* C10H18N8S2 (C2/c): r2SCAN+rVV10 cell volume per atom 9.3 Å³ per atom
* Al2SrGeO6 (#15), Mg at the Al position: r2SCAN with HSE06 band edges ZPL energy for electron capture by the 0 charge state 4.54 eV, Franck–Condon relaxation energy on electron trapping by the 0 charge state 1.77 eV, mean phonon energy ħω for electron capture at q = 0 53 meV, lower limit of the Huang-Rhys parameter for electron capture at q = 0 33.5, classical electron capture barrier for charge state 0 1.09 eV, emission peak energy for radiative electron capture in charge state 0 2.77 eV
* Al5C3N (#186): r2SCAN single-crystal elastic constant C33 399.4 GPa, single-crystal elastic constant C44 111.5 GPa, Poisson's ratio (Hill) 0.215, longitudinal sound velocity vl (polycrystalline) 10.65 km s⁻¹, transverse wave speed cT in a polycrystalline solid 6.415 km s⁻¹, Debye characteristic temperature from elastic data 942.3 K
* TaYBa2O6 (#87): r2SCAN distance to the convex hull 0.0 meV/atom, cohesive energy of the solid 6.80 eV atom⁻¹, D_calc 7.05 g/cm3, ΔHf (incl. SOC) -3.476 eV atom⁻¹
* InSiS3 (#12), As at the S position, site 4i at 0.43 0 0.74, in the growth that favours it most: r2SCAN+rVV10 with HSE06 band edges defect formation enthalpy with the Fermi energy at midgap 1.03 eV
* ordered Al0.25Ga0.75SnSe (#6), on the lattice of AlGa3Sn4Te4: HSE06 calculated Eg 0.00 eV
* MnBO3 (#2): r2SCAN+U cell volume per atom 9.1 Å³ per atom
* Co4Al5Si (P3m1): r2SCAN G 96 GPa, Young's modulus E 239 GPa
* SnPd3Sb2 (#11): r2SCAN worst-axis resistivity scaling figure of merit ρ0 × λ 23.5 ×10⁻¹⁶ Ω m²
* Mo (110) on tungsten carbide-structured TaN (10−10): r2SCAN+rVV10 work of separation W_sep 3.62 J/m², Wad (capped at 2γ_metal) 3.62 J/m², equilibrium wetting angle θeq 85.8 deg, interfacial distance 1.84 Å
* film of TiAlN2 (001) [rock salt (100)] on La10Si8O3 (10-10): r2SCAN+rVV10 work of separation W_sep 1.59 J/m², closest atomic contact across the interface 2.61 Å, Φ(TiAlN2) − Φ(La10Si8O3) -1.32 eV
* SiSn (P4122), +3.6% shear strain between [100] and [001]: SG4 strain energy 3.835 meV/atom, shear stress component 1.340 GPa
* ordered Ga0.6In0.4As0.8Sb0.2 (#8): r2SCAN (remark: without LO-TO splitting) ω_max(Γ) 252 cm-1
* Mn2CaGe2 (#139), (1 0 5) facet: r2SCAN vacuum work function 3.59 eV
* In2AlAsSe3 (Cm): r2SCAN+rVV10 and r2SCAN (remark: signs depend on the cell's orientation) e11 component of the piezoelectric stress tensor -0.25 C/m², e12 component of the piezoelectric stress tensor -0.11 C/m², e13 component of the piezoelectric stress tensor 0.08 C/m², e15 component of the piezoelectric stress tensor -0.15 C/m², e24 component of the piezoelectric stress tensor 0.02 C/m², e26 component of the piezoelectric stress tensor -0.14 C/m²
* SnPb2CaBr8 (#10): r2SCAN+rVV10 average Bader volume of Ca 14.0 Å³, average Bader volume of Pb 25.3 Å³, average Bader volume of Sn 23.6 Å³, average Bader volume of Br 40.4 Å³
* NbInMg2O6 (#146): r2SCAN calculated Eg 3.84 eV
* SnHgNa2Se4 (#121): PBEsol cell volume per atom 24.8 Å³ per atom
* SnSr2O4 (#64), negative charge carriers (e⁻): HSE06+SOC Seebeck coefficient S at T = 900 K and doping concentration 1e+18 cm⁻³ -514 uV/K, Seebeck coefficient S at T = 900 K and doping concentration 1e+19 cm⁻³ -318 uV/K, Seebeck coefficient S at T = 900 K and doping concentration 1e+20 cm⁻³ -141 uV/K
* CrMoTaC (#129): r2SCAN D_calc 11.05 g/cm3, signed distance to the hull of all other phases (positive above) 39 meV/atom, cohesive energy of the solid 6.48 eV atom⁻¹, electronic DOS g(EF) 0.36 per eV per atom
* Zn2LaAs2 (#164): r2SCAN average net Bader charge per La atom 1.53 e, average net Bader charge per Zn atom 0.46 e, average net Bader charge per As atom -1.22 e
* TaNi9Ge2 (P4/mmm): r2SCAN ħω_p (intraband, unscreened) 2.22 eV, smallest principal value of unscreened ħω_p 1.25 eV, position of the lowest plasmon resonance 17.73 eV, localised surface plasmon Q factor (−ε1/ε2) for 633 nm light 0.29, percentage of solar radiation absorbed by an opaque slab 37 %, visible light transmittance of a 10 nm film 19 %
* Al2CuIr2VTi2 (#115): r2SCAN Ti 3d contribution to N(EF) in states per eV per Ti atom 0.30, V 3d contribution to N(EF) in states per eV per V atom 0.22, Ir 5d contribution to N(EF) in states per eV per Ir atom 0.18, Cu 3d contribution to N(EF) in states per eV per Cu atom 0.15, Al 3p contribution to N(EF) in states per eV per Al atom 0.15
* AlPtCa2O6 (#14), at 300 K: r2SCAN ω at 50% κph accumulation 82 cm-1, ω at 90% κph accumulation 169 cm-1
* Ba3Cu2O5 (Cm): r2SCAN D_calc 5.89 g/cm3, signed distance to the hull of all other phases (positive above) 89 meV/atom, cohesive energy of the solid 4.78 eV atom⁻¹
* CdNaRbF6 (#149), +1.5% shear strain between [11-20] and [0001]: PBEsol wavenumber of the lowest-lying optical phonon at the Brillouin zone centre (negative if imaginary) 43.26 cm-1
* In2AuLa8 (#12): r2SCAN principal component of the electric field gradient at the indium site -6.19 ×10²¹ V/m², asymmetry parameter η of the In EFG tensor 0.62, magnitude of CQ(In) 116 MHz, frequency of the uppermost In NQR line 18.6 MHz
* V3Mg2O8 (#12): r2SCAN+U G 57 GPa, Young's modulus E 151 GPa
* cubic ZnS (110) on HfO2 (010) [Pbca]: r2SCAN+rVV10 with HSE06 band edges valence band lineup (ZnS measured from HfO2) 2.19 eV, conduction band lineup (ZnS measured from HfO2) -0.411 eV
* KNb0.5Sb0.5O3/BaTiO3 heterojunction grown on SrTiO3(001): a dielectric-dependent hybrid+SOC (remark: this method failed a lab check: barrier for electrons) conduction band lineup (BaTiO3 measured from KNb0.5Sb0.5O3) -0.961 eV
* V2MnSe2S2 (#12): r2SCAN vibrational Helmholtz energy A_vib at 50 K 36 meV/atom, vibrational Helmholtz energy A_vib at 100 K 34 meV/atom, vibrational Helmholtz energy A_vib at 200 K 18 meV/atom, vibrational Helmholtz energy A_vib at 298 K -7 meV/atom, vibrational Helmholtz energy A_vib at 600 K -128 meV/atom, vibrational Helmholtz energy A_vib at 1000 K -347 meV/atom
* amorphous Hf2Si2O5N2, Nb on Hf's site: HSE06 (remark: this method missed its lab check in oxides; a learned potential made the glass) SD of vertical charge transition level from E_VBM across defect sites (q: +1 → 0) 0.13 eV, SD of vertical charge transition level from E_VBM across defect sites (q: 0 → +1) 0.44 eV, SD of vertical charge transition level from E_VBM across defect sites (q: -1 → 0) 0.38 eV